Computed values

ilmenite-type ZnSiO3; PBEsol+U; unit-cell volume (hexagonal axes, Z = 6): 262.8 Å³
SrMg2Te3 (P-3m1); DFT (PBEsol); unit-cell volume: 174.0 Å³; number of atoms in the cell: 6
BeAg2SnSe4 (I-4); DFT (PBEsol); unit-cell volume (Z = 2): 381.3 Å³
NiIr2VSi4 (P4/mmm, No. 123); DFT (PBE); unit-cell volume (Z = 1): 101.9 Å³
SnZnCu2SeTe3 (Cm, No. 8); MACE-MPA-0 (machine-learned potential); unit-cell volume: 451.1 Å³; number of atoms in the cell: 16
Cu4Ni2Sr3P6 (Immm, No. 71); r2SCAN+rVV10; unit-cell volume (Z = 2): 495.9 Å³
ScZnLiN2 (P3m1, No. 156); r2SCAN meta-GGA; unit-cell volume (Z = 1): 50.95 Å³
Y2Si (R-3m, No. 166); DFT-LDA; unit-cell volume (hexagonal axes): 247.2 Å³; number of atoms in the cell: 9